DFT results

| Crystal | Symmetry | Theory | Ep,mid/Ep,max of the three principal plasma energies | Flat-surface solar absorptance [%] | Visible light transmission (VLT) at 10 nm film thickness [%] | Plasmonic FOM (−Re ε/Im ε) at 633 nm | Reflectivity R(λ = 633 nm) [%] | 633 nm reflectivity contrast between light polarizations [points] |
|---|---|---|---|---|---|---|---|---|
| monoclinic Rb₂K₄O | #11 | DFT-r2SCAN | 0.96 | 35 | 91 | 1.65 | 58 | 9 |
| cubic PtCu₃Ga₄Al₄ | #215 | DFT-r2SCAN | 1 | 27 | 39 | 0.95 | 64 | 0 |